## intermetallic Zr2Co2In (space group P4/mbm)
revTPSS results
magnetic moment: 0.0 μB per atom

## CHN5O3 (space group Cc), uniaxial strain ∥ [001]: -1.6%
r2SCAN+rVV10 results
theoretical minimum direct energy gap: 3.475 eV

## intermetallic MnPt7 (space group Cmmm), (001) in-plane biaxial strain of -0.75%
DFT-PBEsol results
magnetic moment: 0.5 μB per atom

## L12 ZrAl3 (space group Pm-3m), (111) surface, 9.4 Å film
DFT (LDA) results
remark: doubtful: it includes the strain energy of another functional's geometry
surface energy per unit area: 1.3 J/m^2

## Ca2TaVO6 (space group P-1)
r2SCAN+U results
CBM effective mass: 0.99 m₀

## NiFe3Sb2(PO4)6 (space group R3)
r2SCAN+U shifted to the HSE06 gap results
real part of the refractive index at 589 nm with the electric field perpendicular to c: 2.03
c-axis refractive index at 589 nm: 2.23

## intermetallic SrCa3Pt2Pd (space group R3m)
DFT-r2SCAN results
bulk modulus B: 52 GPa

## magnesium palladium rhodium oxide (MgPdRh2O6) (space group Cmmm)
DFT-r2SCAN results
Curie temperature: 192 K
mean-field critical temperature: 246 K
Curie–Weiss temperature: 246 K
energy width of the spin-wave spectrum: 245 meV